rhombohedral Ba2BiO6Sb (#148) (lattice parameters set to Sr2BiSbO6 values) was studied in r2SCAN, where its theoretical band gap equals 2.51 eV.

Within r²SCAN+SOC, rhombohedral Ga2HgSe2 (#166) is found to have an undoped thermopower S at 900 K with relaxation time inversely proportional to the DOS of -155 μV/K.